Simulation summary

Crystal, Symmetry, Functional, Result, measured
calcium copper arsenate hydroxide, "P212121, orthorhombic", r2SCAN shifted to the HSE06 gap, n_∞ 1.77; ion-clamped dielectric constant 3.15; n at 589 nm 1.80; birefringence in the long-wavelength limit 0.044; optical birefringence at 589 nm 0.050; Abbe number (ν_d) 40, "refractive index 1.831 (conichalcite, single crystal, at 589 nm, middle principal value, natural crystal, minor V for As)"
TlCoMnS3 (thallium cobalt manganese sulfide), "P21/m, monoclinic", r2SCAN shifted to the HSE06 gap, n_∞ 3.07; ion-clamped dielectric constant 9.43; n at 589 nm 3.00; birefringence in the long-wavelength limit 0.476; optical birefringence at 589 nm 1.675; direct optical absorption onset E_onset at 1 μm⁻¹ 1.36 eV, -
B6 Bi1 Fe1 O18 Sr6, "R-3, rhombohedral", r2SCAN+U shifted to the HSE06 gap, n_∞ 1.81; ion-clamped dielectric constant 3.29; n at 589 nm 1.85; birefringence in the long-wavelength limit 0.032; optical birefringence at 589 nm 0.036; Abbe number (ν_d) 32, -
C7H7LaN2O8, P-1, r2SCAN+rVV10 shifted to the HSE06 gap, n_∞ 1.70; ion-clamped dielectric constant 2.90; n at 589 nm 1.73; birefringence in the long-wavelength limit 0.270; optical birefringence at 589 nm 0.295; Abbe number (ν_d) 33, -
KPuVCl6, P-31c, r2SCAN+U+rVV10 shifted to the HSE06 gap, n_∞ 1.71; ion-clamped dielectric constant 2.93; n at 589 nm 1.75; birefringence in the long-wavelength limit 0.067; optical birefringence at 589 nm 0.100; Abbe number (ν_d) 14, -
Ag4ScF7 (silver scandium fluoride), "C2/m, monoclinic", r2SCAN shifted to the HSE06 gap, n_∞ 1.72; ion-clamped dielectric constant 2.96; n at 589 nm 1.76; birefringence in the long-wavelength limit 0.065; optical birefringence at 589 nm 0.071; direct optical absorption onset E_onset at 1 μm⁻¹ 3.14 eV, -
antimony pentafluoride, "I4/m, tetragonal", r2SCAN+rVV10 shifted to the HSE06 gap, n_∞ 1.50; ion-clamped dielectric constant 2.24; n at 589 nm 1.51; birefringence in the long-wavelength limit 0.039; optical birefringence at 589 nm 0.041; Abbe number (ν_d) 70, -
Cl5 Dy3 O6 Si2, "C2/m, monoclinic", r2SCAN shifted to the HSE06 gap, n_∞ 1.73; ion-clamped dielectric constant 3.00; n at 589 nm 1.75; birefringence in the long-wavelength limit 0.047; optical birefringence at 589 nm 0.052; Abbe number (ν_d) 47, -
Li2ZrWN4, Pmn21, r2SCAN shifted to the HSE06 gap, n_∞ 2.54; ion-clamped dielectric constant 6.44; n at 589 nm 2.68; birefringence in the long-wavelength limit 0.266; optical birefringence at 589 nm 0.330; Abbe number (ν_d) 14, -
C10H16Br4Se, "C2/c, monoclinic", r2SCAN+rVV10 shifted to the HSE06 gap, n_∞ 1.88; ion-clamped dielectric constant 3.55; n at 589 nm 1.95; birefringence in the long-wavelength limit 0.336; optical birefringence at 589 nm 0.438; Abbe number (ν_d) 17, -
Na2LiUSe4 (sodium lithium uranium selenide), "Fmmm, orthorhombic", r2SCAN shifted to the HSE06 gap, n_∞ 2.53; ion-clamped dielectric constant 6.38; n at 589 nm 2.92; birefringence in the long-wavelength limit 0.230; optical birefringence at 589 nm 0.235; direct optical absorption onset E_onset at 1 μm⁻¹ 1.85 eV, -
UP2O8Cl, C2/m, r2SCAN shifted to the HSE06 gap, n_∞ 1.77; ion-clamped dielectric constant 3.14; n at 589 nm 1.83; birefringence in the long-wavelength limit 0.261; optical birefringence at 589 nm 0.294; Abbe number (ν_d) 18, -
At6 Rb2 Zr1, "Fm-3m, cubic", r2SCAN shifted to the HSE06 gap + SOC, n_∞ 2.45; ion-clamped dielectric constant 5.98; n at 589 nm 2.73; direct optical absorption onset E_onset at 1 μm⁻¹ 1.58 eV; calculated E_onset − E_g 0.00 eV; direct optical absorption onset E_onset at 10 μm⁻¹ 1.80 eV, -
C13H15CuN3O5, "Pc, monoclinic", r2SCAN+rVV10 shifted to the HSE06 gap, n_∞ 1.67; ion-clamped dielectric constant 2.77; n at 589 nm 1.69; birefringence in the long-wavelength limit 0.195; optical birefringence at 589 nm 0.210; Abbe number (ν_d) 36, -
NaSr2DyF8 (sodium strontium dysprosium fluoride), "I-4m2, tetragonal", r2SCAN shifted to the HSE06 gap, n_∞ 1.46; ion-clamped dielectric constant 2.13; n at 589 nm 1.47; birefringence in the long-wavelength limit 0.002; optical birefringence at 589 nm 0.002; Abbe number (ν_d) 100, -
F14 Sb2 Xe1, "P-1, triclinic", r2SCAN+rVV10 shifted to the HSE06 gap, n_∞ 1.55; ion-clamped dielectric constant 2.39; n at 589 nm 1.56; birefringence in the long-wavelength limit 0.164; optical birefringence at 589 nm 0.175; Abbe number (ν_d) 44, -